Simulation summary

rhombohedral Al$_{3}$GaS$_{3}$Se$_{3}$ (R3, rhombohedral) by SevenNet-l3i5 (machine-learned potential) (remark: without LO-TO splitting) -> maximum zone-center phonon frequency (no LO-TO splitting) 356 1/cm
trigonal Mg$_{4}$Sn$_{2}$STe$_{5}$ (P3m1, trigonal) by DFT-r2SCAN (remark: without LO-TO splitting) -> maximum zone-center phonon frequency (no LO-TO splitting) 272 1/cm
L12 HfPt3 (Pm-3m) by DFT-PBEsol (remark: without LO-TO splitting) -> maximum zone-center phonon frequency (no LO-TO splitting) 170 1/cm
trigonal strontium ruthenium oxide (Sr$_{6}$Ru$_{3}$O$_{14}$) (P3, trigonal) by PBEsol+U (remark: without LO-TO splitting) -> maximum zone-center phonon frequency (no LO-TO splitting) 795 1/cm